Calculated properties

According to r2SCAN meta-GGA, the (110) face of orthorhombic Mg<sub>2</sub>InSbN<sub>4</sub> (space group Pmn2<sub>1</sub>, #31) (outermost layer InN, subsurface MgN, from the bulk band edges) has a surface electron affinity χ of 3.7 eV.
According to r2SCAN+U, tetragonal MgV<sub>4</sub>O<sub>9</sub> (space group P4/n, #85) has an EFG V<sub>zz</sub> (Mg) of 0.72 ×10²¹ V/m², a quadrupole asymmetry parameter for magnesium of 0.00, an abs(C<sub>Q</sub>) for Mg of 3.45 MHz, a highest NQR transition frequency for Mg of 1.04 MHz, an EFG V<sub>zz</sub> (V) of 6.88 ×10²¹ V/m² and a quadrupole asymmetry parameter for vanadium of 0.50.
At the r2SCAN+U level, monoclinic CoFeF<sub>4</sub> (space group P2<sub>1</sub>/c, #14) shows a nearest-neighbour bond length d(Fe–F) of 2.00 Å and a nearest-neighbour bond length d(Co–F) of 2.02 Å.
According to r2SCAN meta-GGA, a (010) slab of CaIr<sub>2</sub>B<sub>2</sub> (thickness ≈ 9 Å) has a work function Φ of 4.5 eV.